{"compound": "Ag3CrF8", "space_group": "C222", "method": "r2SCAN+U", "remark": "has imaginary modes; may be too low, without LO-TO splitting", "highest phonon frequency [cm-1]": 566}
{"compound": "RbK(NO3)2", "space_group": "C2/c", "method": "r2SCAN", "hole mass (along [101]) [m_e]": 4.8, "hole mass (along b) [m_e]": 5.3, "hole mass (at 13° from [10−1]) [m_e]": 30}
{"compound": "AuNiPt8Ru2", "space_group": "Pmm2", "system": "SL with (m, n) = (2, 2)", "method": "r2SCAN", "remark": "doubtful", "energy of formation [eV/atom]": 0.1}
{"compound": "Si6TaW2", "space_group": "C222", "method": "r2SCAN", "field gradient Vzz (Ta) [×10²¹ V/m²]": -9.47, "field gradient's asymmetry (Ta)": 0.21, "quadrupole coupling size (Ta) [MHz]": 726, "highest NQR line (Ta) [MHz]": 155, "field gradient Vzz (W) [×10²¹ V/m²]": -7.92, "field gradient's asymmetry (W)": 0.42}
{"compound": "MoN2Ti", "space_group": "P-6", "system": "in the ZrMoN2 lattice", "method": "PBEsol+DMFT", "largest lasting moment of a d shell in the paramagnet [μB]": 0.130, "largest instantaneous moment of a d shell [μB]": 1.762, "mass enhancement of the quasiparticles": 1.153}
{"compound": "Bi2CaPd2", "space_group": "P2_1/m", "method": "HSE06", "theoretical band gap [eV]": 0.0, "experiment": "Bi2CaPd2 (CaBe2Ge2 type, P4/nmm): band gap = 0 eV (a metal, no gap)"}
{"compound": "HfS2/TiNBr heterobilayer", "method": "r2SCAN+rVV10 with HSE06 band edges", "electron barrier from the lower sheet into the upper [eV]": 0.466}
{"compound": "AgIn3Rh2Y3", "space_group": "P-62m", "method": "r2SCAN", "width of hyperbolic range [eV]": 0.00, "mean interband ε2 from 800 to 2500 nm": 31}
{"compound": "AlCuO8S2", "space_group": "C2/m", "method": "r2SCAN", "volume [Å³/atom]": 13}
{"compound": "sodium titanium pyrophosphate", "space_group": "P2_1/c", "method": "r2SCAN+U shifted to the HSE06 gap", "onset of direct absorption at 1 per μm [eV]": 3.19, "theoretical onset above band gap [eV]": 0.12, "onset of direct absorption at 10 per μm [eV]": 5.96, "direct absorption at 589 nm [per μm]": 0.00, "efficiency of an ideal solar cell 0.5 μm thick by direct absorption [%]": 1.4}
{"compound": "C2GeSi3", "space_group": "I-4m2", "system": "-1.5% isotropic strain within the (100) plane", "method": "r2SCAN", "density of states within about 0.2 eV of the Fermi level [states/eV per atom]": 0.141, "Drude plasma energy (mean over directions) [eV]": 3.531, "resistivity times mean free path, ρλ (mean over directions) [10⁻¹⁶ Ω m²]": 30.56, "energy relative to the unstrained cell [meV/atom]": 3.543, "mean in-plane stress, positive in tension [GPa]": -3.454}
{"compound": "orthorhombic YFeO3", "space_group": "Pnma", "method": "revTPSS", "spin moment of Fe [μB]": 3.61}
{"compound": "CaPd2Sb", "space_group": "Pnma", "system": "(1 0 0) face, t_film = 11.3 Å", "method": "HISS", "theoretical band gap [eV]": 0.0}
{"compound": "GaGeN3Zn", "space_group": "P2_1", "method": "HSE06", "energy of formation [eV/atom]": -0.4}
{"compound": "half-Heusler titanium nickel tin", "space_group": "F-43m", "system": "p-type carriers", "method": "r2SCAN + SOC", "remark": "The undoped crystal's own electrons and holes change the coefficient by 10 μV/K or more up to 10¹⁹ per cm³ at 600 K and up to 10²⁰ at 900 K, and the second set's often at heavier doping and lower temperature too. Those values, of which some even have their sign reversed, hang on the gap, and on giving electrons and holes the same relaxation time. HSE06 gives these bands a gap of 0.60 eV", "highest power factor over relaxation time (300 K) [×10¹⁰ W/(m K² s)]": 23, "highest power factor over relaxation time (600 K) [×10¹⁰ W/(m K² s)]": 56, "highest power factor over relaxation time (900 K) [×10¹⁰ W/(m K² s)]": 86}
{"compound": "C20H17N3O3", "space_group": "P1", "method": "r2SCAN+rVV10", "elastic constant (C45) [GPa]": 1.6, "elastic constant (C46) [GPa]": -1.9, "elastic constant (C56) [GPa]": -3.2}